DFT results

## WBO3 (R-3c), temperature: 300, grain: 20
Boltzmann equation in the hybrid HSE06 results
mode-averaged relative phonon linewidth ⟨Γ/ω⟩ (HSE06 + BTE, 300 K): 0.70 %
off-diagonal share of the lattice thermal conductivity at 300 K in an HSE06 BTE calculation: 1.00 %

## CaGd4ON4 (I4/m), temperature: 300
Boltzmann equation in the hybrid HSE06 results
mode-averaged relative phonon linewidth ⟨Γ/ω⟩ (HSE06 + BTE, 300 K): 2.28 %